* NaBa3PdO6 (R-3c): DFT (r2SCAN) rms displacement at 298 K (O, c) 0.088 Å, rms displacement at 298 K (O, perpendicular to c) 0.092 Å
* trigonal Sr3Al2MoO9 (P-3m1): DFT (r2SCAN) rms displacement at 298 K (Sr, c) 0.072 Å, rms displacement at 298 K (Sr, perpendicular to c) 0.073 Å, rms displacement at 298 K (Al, c) 0.060 Å, rms displacement at 298 K (Al, perpendicular to c) 0.060 Å, rms displacement at 298 K (Mo, c) 0.050 Å, rms displacement at 298 K (Mo, perpendicular to c) 0.051 Å